Within r2SCAN, intermetallic Mg3Pd12Sn in P4/mmm is found to have an EFG Vzz (Sn) of -0.91 ×10²¹ V/m² and a Sn-site field-gradient asymmetry parameter of 0.00.
TlBa7(BO3)6 in R-3 was studied in r2SCAN, where its EFG Vzz (Tl) equals 10.9 ×10²¹ V/m², its Tl-site field-gradient asymmetry parameter equals 0.00, its EFG Vzz (B) equals 2.60 ×10²¹ V/m², its B-site field-gradient asymmetry parameter equals 0.21, its modulus of the boron nuclear quadrupole coupling e²Qq/h equals 2.56 MHz and its highest pure quadrupole resonance frequency of boron equals 1.29 MHz.
cubic Laves phase NpRu2 was studied in r2SCAN, where its EFG Vzz (Np) equals 0.00 ×10²¹ V/m², its EFG Vzz (Ru) equals -6.80 ×10²¹ V/m², its Ru-site field-gradient asymmetry parameter equals 0.00, its modulus of the ruthenium nuclear quadrupole coupling e²Qq/h equals 75.6 MHz and its highest pure quadrupole resonance frequency of ruthenium equals 22.7 MHz.
Within r2SCAN, the indium tantalum niobium sulfide In2Ta2NbS6 in R32 is found to have an EFG Vzz (S) of 2.43 ×10²¹ V/m², a S-site field-gradient asymmetry parameter of 0.61, a modulus of the sulfur nuclear quadrupole coupling e²Qq/h of 4.08 MHz and a highest pure quadrupole resonance frequency of sulfur of 2.16 MHz.
Y2In3Ge3 in Pmmm was studied in r2SCAN, where its EFG Vzz (Y) equals 1.91 ×10²¹ V/m² and its Y-site field-gradient asymmetry parameter equals 0.66.
the magnesium iron tantalum oxide Mg2FeTaO6 in P2_1/m was studied in r²SCAN+U, where its EFG Vzz (Fe) equals -3.56 ×10²¹ V/m², its Fe-site field-gradient asymmetry parameter equals 0.39, its EFG Vzz (Ta) equals 29.4 ×10²¹ V/m², its Ta-site field-gradient asymmetry parameter equals 0.13, its modulus of the tantalum nuclear quadrupole coupling e²Qq/h equals 2257 MHz and its highest pure quadrupole resonance frequency of tantalum equals 483 MHz.
Ba5Ca4 in I4/mmm was studied in r2SCAN, where its EFG Vzz (Ca) equals -0.83 ×10²¹ V/m², its Ca-site field-gradient asymmetry parameter equals 0.47, its modulus of the calcium nuclear quadrupole coupling e²Qq/h equals 0.820 MHz and its highest pure quadrupole resonance frequency of calcium equals 0.172 MHz.
the silver tantalum selenide Ag2TaSe4 in P-42m was studied in r²SCAN+rVV10, where its EFG Vzz (Se) equals -14.2 ×10²¹ V/m² and its Se-site field-gradient asymmetry parameter equals 0.62.